Within PBEsol, Au5Pd (R32) is found to have a cell volume (hexagonal axes) of 298.4 Å³ and a number of atoms in the cell of 18.
Within PET-MAD-S 1.6 (machine-learned potential), Ag8Au2Sn2BiSb3 (Fmm2) is found to have a unit cell volume of 1341 Å³ and a number of formula units Z of 4.
TiPd3Al2 (P-3m1) was studied in EAM (force field), where its cell volume V (Z = 1) equals 98.82 Å³ and its volume per atom equals 16.47 Å³.
Within r2SCAN, PdAu6Al (I4/mmm) is found to have a cell volume of 268.2 Å³ and a number of atoms in the cell of 16.
ordered Ge0.5Si0.5AsCl (C2) was studied in LDA, where its unit cell volume equals 318.4 Å³, its number of atoms in the cell equals 12 and its volume per atom equals 26.53 Å³.
Within HSE06, La3Pd4Si4 (Immm) is found to have a volume of the unit cell (22 atoms) of 448.4 Å³.
Within LDA, GeTe (Pnma) (remark: doubtful) is found to have a conventional cell volume of 199.5 Å³ and a number of atoms in the cell of 8.
Within MACE-MPA-0 (machine-learned potential), AuAlO2 (R-3m) is found to have a unit-cell volume (hexagonal axes, 12 atoms) of 135.9 Å³ and a volume per atom of 11.32 Å³.
Within PBEsol, RbY3Te4 (P63/mmc) is found to have a unit cell volume of 507.8 Å³, a number of formula units Z of 2 and a volume per atom of 31.74 Å³.
Within LDA, CuHg2GaTe4 (I-4) is found to have a cell volume V of 478.5 Å³ and a number of formula units Z of 2.
Within PBEsol, Hf2ZrN2 (C2/m) is found to have a cell volume V (10 atoms) of 138.1 Å³.
ordered W0.5Mo0.5S0.25Se1.75 (Pm) was studied in LDA, where its unit cell volume (12 atoms) equals 231.0 Å³.
Within PET-OMat-S (machine-learned potential), Sr2CdAg4Ga3 (P-4m2) is found to have a unit cell volume of 233.2 Å³ and a number of atoms in the cell of 10.
Within r2SCAN, ScPtCuSn (F-43m) is found to have a cell volume of 271.7 Å³, a number of atoms in the cell of 16 and a volume per atom of 16.98 Å³.
MgSiSe3 (P42/mnm) was studied in r2SCAN+rVV10, where its volume of the unit cell (20 atoms) equals 548.4 Å³.
Within MACE-MPA-0 (machine-learned potential), CsRbLi2Cd2Te4 (C222) is found to have a conventional cell volume of 701.2 Å³ and a number of formula units Z of 2.